r2SCAN meta-GGA predicts that monoclinic VAsO4 (space group P21/c) has a magnetic moment of 0.3 μB/atom.

r²SCAN+rVV10 gives orthorhombic NaGaGeTe3 (space group Cmcm) a volume of 29 Å³/atom.

r2SCAN meta-GGA predicts that the (010) surface of FeSc8V7O32 (space group P1) has a surface energy of 0.5 J/m2.

r2SCAN meta-GGA predicts that Tb2NiAs2 (space group P63/mmc) has an electrons per atom (filled shells, Tb 5d) of 2.1, an electrons per atom (filled shells, Ni 3d) of 9.0, a band centre from the Fermi level (filled shells, Ni 3d) of -1.63 eV, an electrons per atom (filled shells, As 4s) of 1.5, a band centre from the Fermi level (filled shells, As 4s) of -11.15 eV and an electrons per atom (filled shells, As 4p) of 3.9.

r2SCAN meta-GGA gives tetragonal sodium mercury oxide Na2HgO2 (space group I4/mmm) a rms displacement at 298 K (Na, c) of 0.106 Å, a rms displacement at 298 K (Na, perpendicular to c) of 0.114 Å, a rms displacement at 298 K (Hg, c) of 0.090 Å, a rms displacement at 298 K (Hg, perpendicular to c) of 0.106 Å, a rms displacement at 298 K (O, c) of 0.095 Å and a rms displacement at 298 K (O, perpendicular to c) of 0.116 Å.

G0W0 from r²SCAN gives TiTe3O8 (space group Ia-3) (gap: G0W0) a calculated least direct gap by G0W0, before the exciton of 4.65 eV.

r²SCAN+rVV10 predicts that Al0.4Si0.3Mg0.23P0.07O1.605 glass (remark: a learned potential made the glass) has a mean Born charge (Al) of 2.73 e, a mean Born charge (Mg) of 2.07 e, a mean Born charge (O) of -1.71 e, a mean Born charge (P) of 3.43 e and a mean Born charge (Si) of 3.11 e.

r²SCAN+rVV10 predicts that tetragonal calcium gold antimonide Ca2AuSb (space group P4/mmm) has a reflectance (450 nm) of 45 %, a reflectance (550 nm) of 52 %, a reflectance (633 nm) of 66 % and a reflectance (650 nm) of 67 %.

r2SCAN meta-GGA gives rhombohedral AlSiTe (space group R-3m) a bulk modulus of 24 GPa.

r²SCAN+rVV10 predicts that monoclinic In3IBrCl (space group P21/m) has a mean Bader basin volume (In) of 28.4 Å³, a mean Bader basin volume (I) of 45.6 Å³, a mean Bader basin volume (Br) of 35.5 Å³ and a mean Bader basin volume (Cl) of 27.8 Å³.

r²SCAN+rVV10 predicts that tetragonal mercurous fluoride (space group I4/mmm) has a formation energy of -1.4 eV/atom. Experimentally, it has a formation enthalpy of -485 kJ/mol for Hg2F2, or -1.26 eV/atom (298 K).

r²SCAN+rVV10 gives orthorhombic GdScO3(001) on top of cubic RbCl(110) a work of separation of 0.587 J/m², a shortest distance across of 2.68 Å and an interface dipole of 1.28 eV.